Simulation summary

Compound	Space group	Theory	Remark	Result
orthorhombic Zr₄LaN₆	No. 63	DFT (r2SCAN)	-	electrons per atom (filled shells, La 5d) 1.4; band centre from the Fermi level (filled shells, La 5d) -4.08 eV; electrons per atom (filled shells, La 4f) 0.2; band centre from the Fermi level (filled shells, La 4f) -3.24 eV; electrons per atom (filled shells, Zr 4d) 2.1; band centre from the Fermi level (filled shells, Zr 4d) -4.55 eV
cubic iron diselenide	-	r²SCAN with spin–orbit coupling	The undoped crystal's own electrons and holes change the coefficient by 10 μV/K or more up to 10¹⁸ per cm³ at 300 K, up to 10²⁰ at 600 K and up to 10²¹ at 900 K, and the second set's often at heavier doping and lower temperature too. Those values, of which some even have their sign reversed, hang on the gap, and on giving electrons and holes the same relaxation time. r2SCAN usually makes a gap too narrow. HSE06 gives these bands a gap of 1.55 eV; The holes are so heavy that they may hop rather than move in bands, which the calculation assumes	undoped Seebeck coefficient (300 K) -635 μV/K; undoped Seebeck coefficient (600 K) -300 μV/K; undoped Seebeck coefficient (900 K) -203 μV/K